Q: What does r2SCAN give for CdPbSe2 (#123) (on the lattice of PbHgSe2)?
A: The avg. NN distance r_NN is 2.913 Å and the average Cd-site bond length (10 nearest neighbors) is 3.383 Å.

Task: estimate the r2SCAN result for Cu3SrBa2As3 (#155) (+1% uniaxial strain along [11-20], other dimensions held).
Answer: avg. NN distance r_NN 2.755 Å, shortest As–X distance (X in the first shell) 2.448 Å and first-shell As bond distance (max.) 2.511 Å

Q: What does HSE06+D3 give for C7H5NO5 (#2) (+1.5% biaxial strain in the (001) plane, other dimensions held)?
A: The avg. NN distance r_NN is 1.151 Å, the shortest H–X distance (X in the first shell) is 0.985 Å and the first-shell H bond distance (max.) is 1.082 Å.

Task: estimate the r2SCAN+D3(BJ) result for a two-dimensional structure of zirconium ditelluride (#166) (2 layers).
Answer: avg. NN distance r_NN 2.905 Å, thickness between the outermost atoms 10.53 Å and mean interlayer spacing ⟨d⟩ 6.982 Å

Q: What does r2SCAN give for CaSnS2 (P4/mmm) (+3% biaxial strain in the (001) plane, other dimensions held)?
A: The avg. NN distance r_NN is 2.877 Å, the shortest S–X distance (X in the first shell) is 2.877 Å and the first-shell S bond distance (max.) is 2.966 Å.

Task: estimate the r2SCAN result for K5Br4I (#12) (on the lattice of Tl5Br4I).
Answer: avg. NN distance r_NN 3.323 Å and average K-site bond length (6 nearest neighbors) 3.377 Å

Q: What does r2SCAN give for a (100)-oriented Cu5Ni4Co surface (#12) (18.6 Å film)?
A: The avg. NN distance r_NN is 2.434 Å, the slab thickness d between the centres of the outermost atoms is 17.29 Å and the closest atom–atom distance is 2.323 Å.

Task: estimate the r2SCAN result for Ca3SO6 (#148) (on the lattice of Ca3SeO6).
Answer: avg. NN distance r_NN 1.918 Å and average S-site bond length (6 nearest neighbors) 1.707 Å

Q: What does PBEsol give for a (101)-oriented CuScOS surface (#129) (13.2 Å film)?
A: The avg. NN distance r_NN is 2.108 Å, the slab thickness d between the centres of the outermost atoms is 13.57 Å and the closest atom–atom distance is 1.978 Å.

Task: estimate the PBEsol result for a (100)-oriented Fe7Si surface (#139) (7.9 Å film).
Answer: avg. NN distance r_NN 2.373 Å, slab thickness d between the centres of the outermost atoms 5.978 Å and closest atom–atom distance 2.332 Å

Task: estimate the r2SCAN result for Ag2LiPt5 (#139) (+3% biaxial strain in the (001) plane, other dimensions held).
Answer: avg. NN distance r_NN 2.757 Å, shortest Ag–X distance (X in the first shell) 2.849 Å and first-shell Ag bond distance (max.) 2.951 Å

Task: estimate the r2SCAN result for the (110) surface of CaLa2Pd (Pnma) (9.0 Å film).
Answer: avg. NN distance r_NN 2.860 Å, slab thickness d between the centres of the outermost atoms 8.344 Å and closest atom–atom distance 2.690 Å

Q: What does r2SCAN give for Al5AgTi4 (#123) (on the lattice of Ni4AgAl5)?
A: The avg. NN distance r_NN is 2.541 Å and the average Ti-site bond length (8 nearest neighbors) is 2.542 Å.

Task: estimate the r2SCAN result for Ta3V2 (#166) (on the lattice of V2Mo3).
Answer: avg. NN distance r_NN 2.615 Å and average Ta-site bond length (8 nearest neighbors) 2.693 Å

Task: estimate the r2SCAN result for Ga4InSb5 (#44) (on the lattice of InAl4Sb5).
Answer: avg. NN distance r_NN 2.684 Å and average Ga-site bond length (4 nearest neighbors) 2.679 Å

Task: estimate the HSE06 result for a (11-20)-oriented Mg5CaAs4 surface (#164) (4.3 Å film).
Answer: avg. NN distance r_NN 2.628 Å, slab thickness d between the centres of the outermost atoms 2.354 Å and closest atom–atom distance 2.577 Å

Task: estimate the r2SCAN result for SnCr3 (#223) (on the lattice of Mo3Sn).
Answer: avg. NN distance r_NN 2.624 Å and average Cr-site bond length (14 nearest neighbors) 2.963 Å

Q: What does r2SCAN give for Ga4PBi3 (#160) (on the lattice of Ga4AsBi3)?
A: The avg. NN distance r_NN is 2.616 Å and the average P-site bond length (4 nearest neighbors) is 2.544 Å.

Q: What does HSE06 give for Ga3In2P4As (#8) (+2% uniaxial strain along [100], other dimensions held)?
A: The avg. NN distance r_NN is 2.432 Å, the shortest Ga–X distance (X in the first shell) is 2.372 Å and the first-shell Ga bond distance (max.) is 2.478 Å.

Task: estimate the PBEsol result for GaNbF6 (#149) (+1.6% biaxial strain in the (0001) plane, other dimensions held).
Answer: avg. NN distance r_NN 1.995 Å, shortest F–X distance (X in the first shell) 1.907 Å and first-shell F bond distance (max.) 1.907 Å

Q: What does PBEsol give for a (110)-oriented CdCoMnSi surface (#99) (5.8 Å film)?
A: The avg. NN distance r_NN is 2.421 Å, the slab thickness d between the centres of the outermost atoms is 4.254 Å and the closest atom–atom distance is 2.206 Å.

Task: estimate the HSE06 result for ZnSr3N2O (#123) (remark: doubtful: two programs disagree under PBEsol).
Answer: avg. NN distance r_NN 2.214 Å and lattice parameter c 8.962 Å

Q: What does r2SCAN give for PbCd2SeTe2 (Cm) (+1.5% uniaxial strain along [010], other dimensions held)?
A: The avg. NN distance r_NN is 2.796 Å, the shortest Te–X distance (X in the first shell) is 2.856 Å and the first-shell Te bond distance (max.) is 3.112 Å.

Q: What does r2SCAN give for Pt2Ti2Ca (#139) (on the lattice of CaZr2Pt2)?
A: The avg. NN distance r_NN is 2.828 Å and the average Ti-site bond length (4 nearest neighbors) is 2.651 Å.

Q: What does r2SCAN give for KTaO3 (Pm-3m) (+3.6% shear strain between [001] and [110])?
A: The avg. NN distance r_NN is 2.153 Å, the shortest Ta–X distance (X in the first shell) is 1.995 Å and the first-shell Ta bond distance (max.) is 1.996 Å.

Q: What does PBEsol give for Al3Ti3Co2 (#47) (on the lattice of Co2Cu3Al3)?
A: The avg. NN distance r_NN is 2.454 Å and the average Ti-site bond length (14 nearest neighbors) is 2.665 Å.

Q: What does r2SCAN give for a (110)-oriented InAuMg surface (#216) (4.5 Å film)?
A: The avg. NN distance r_NN is 2.750 Å, the slab thickness d between the centres of the outermost atoms is 2.629 Å and the closest atom–atom distance is 2.722 Å.

Q: What does PBEsol give for Cs2Na2ZrS3Se (P1) (on the lattice of Cs2Ag2ZrS3Se)?
A: The avg. NN distance r_NN is 2.679 Å and the average Na-site bond length (4 nearest neighbors) is 2.697 Å.

Q: What does r2SCAN give for Hg4MgTe5 (#160) (on the lattice of CdHg4Te5)?
A: The avg. NN distance r_NN is 2.841 Å and the average Mg-site bond length (4 nearest neighbors) is 2.817 Å.

Q: What does r2SCAN give for lead telluride (#194) (+2.4% biaxial strain in the (11-20) plane, other dimensions held)?
A: The avg. NN distance r_NN is 3.338 Å, the shortest Pb–X distance (X in the first shell) is 3.338 Å and the first-shell Pb bond distance (max.) is 3.349 Å.

Q: What does r2SCAN+rVV10 give for PtSnTi2S8 (#156) (-2.4% biaxial strain in the (0001) plane, other dimensions held)?
A: The avg. NN distance r_NN is 2.430 Å, the shortest Pt–X distance (X in the first shell) is 2.365 Å and the first-shell Pt bond distance (max.) is 2.367 Å.

Task: estimate the r2SCAN result for a (110)-oriented Ti2HfC2N surface (#107) (8.8 Å film).
Answer: avg. NN distance r_NN 2.106 Å, slab thickness d between the centres of the outermost atoms 6.826 Å and closest atom–atom distance 1.998 Å